Calculated properties

Formula	Symmetry	Case	Method	Remark	Result
trigonal Mg3PtAg2	P-3m1, no. 164	-	DFT (r2SCAN)	-	Fermi-level DOS projected onto Pt 5d orbitals (per eV per Pt atom) 0.20; Fermi-level DOS projected onto Ag 4d orbitals (per eV per Ag atom) 0.031
triclinic C24H18BrCo2KO8	P-1, no. 2	-	r2SCAN+rVV10	-	K 3p orbital occupancy per atom 6.0; occupied K 3p band centre relative to the VBM -11.67 eV; Co 3d orbital occupancy per atom 7.5; occupied Co 3d band centre relative to the VBM -1.64 eV; H 1s orbital occupancy per atom 0.6; occupied H 1s band centre relative to the VBM -6.74 eV
hexagonal LaSc2Cu6	P6/mmm, no. 191	-	DFT (r2SCAN)	-	width of the photon-energy range with hyperbolic dispersion 0.00 eV; average interband ε₂ between 800 and 2500 nm 42
orthorhombic CaNi4Zn	Cmmm, no. 65	B_i	DFT (r2SCAN)	-	binding energy Eb of one inserted B atom -0.04 eV; effective volume of one added boron atom 11.1 Å3; ΔM_tot of the cell on adding one B atom 0.38 Bohr magnetons
Bi2O2(SeO4)	Ccce	(011) surface, ending in O over Bi, from the bulk band edges	DFT (r2SCAN)	-	surface electron affinity 4.0 eV
monoclinic CaAu11In	C2/m, no. 12	-	DFT (r2SCAN)	-	interband ε2 at 0.5 eV 99; interband ε2 at 0.75 eV 53; interband ε2 at 1 eV 41; interband ε2 at 1.25 eV 31; interband ε2 at 1.5 eV 21; interband ε2 at 2 eV 10
monoclinic C3H6N2O4	P2_1/c, no. 14	-	r2SCAN+rVV10 shifted to the HSE06 gap	-	energy at which direct absorption first reaches 1 per micrometre 5.59 eV; calculated absorption onset relative to the band gap 0.05 eV; energy at which direct absorption first reaches 10 per micrometre 5.79 eV; α_direct at λ = 589 nm 0.00 per μm; maximum theoretical PV efficiency for a 0.5-micrometer-thick absorber (direct absorption only) 0.0 %
BaSrCaMgSi2O8	P3m1	-	hybrid DFT (HSE06)	-	calculated Eg 6.6 eV
tetragonal CaLa2Ta2N6	I4/mmm, no. 139	-	r2SCAN shifted to the HSE06 gap	-	refractive index at 589 nm (E ⊥ c) 3.20; refractive index along the c axis at 589 nm 3.12
non-crystalline Ge0.4Si0.08Se0.52	-	-	r2SCAN with HSE06's shift	a learned potential made the glass	real part of the refractive index at 1550 nm 3.194
tetragonal Fe2CoRh	P4/mmm, no. 123	-	DFT (r2SCAN)	-	11 component of the elastic stiffness tensor in Voigt notation 276 GPa; 12 component of the elastic stiffness tensor in Voigt notation 165 GPa; 13 component of the elastic stiffness tensor in Voigt notation 164 GPa; 33 component of the elastic stiffness tensor in Voigt notation 288 GPa; 44 component of the elastic stiffness tensor in Voigt notation 132 GPa; 66 component of the elastic stiffness tensor in Voigt notation 129 GPa
tetragonal Fe2B	I4/mcm	dilute N solute on B's site	DFT (r2SCAN)	with a chemical potential of -0.73 eV for the replaced atom	enthalpy of solution from the pure element 1.36 eV